{"formula": "Zn₂InPN₄", "sg": "Pmn2₁", "xc": "r²SCAN", "hole Fröhlich polaron binding energy [meV]": 116, "electron Fröhlich polaron binding energy [meV]": 50}
{"formula": "chalcopyrite cadmium silicon arsenide", "sg": "I4̄2d", "xc": "r²SCAN", "hole Fröhlich polaron binding energy [meV]": 5, "electron Fröhlich polaron binding energy [meV]": 3}
{"formula": "cristobalite-type boron phosphate", "sg": "I4̄", "xc": "r²SCAN", "hole Fröhlich polaron binding energy [meV]": 530, "electron Fröhlich polaron binding energy [meV]": 192}
{"formula": "PtIn₆Ga₂O₈", "sg": "Fm3̄m", "xc": "r²SCAN", "hole Fröhlich polaron binding energy [meV]": 194, "electron Fröhlich polaron binding energy [meV]": 27}
{"formula": "ScAl3N4", "sg": "Cm", "xc": "r²SCAN", "hole Fröhlich polaron binding energy [meV]": 273, "electron Fröhlich polaron binding energy [meV]": 71}
{"formula": "ordered Hg₀.₅Zn₀.₅Se", "sg": "Pmn2₁", "xc": "r²SCAN", "hole Fröhlich polaron binding energy [meV]": 15, "electron Fröhlich polaron binding energy [meV]": 5}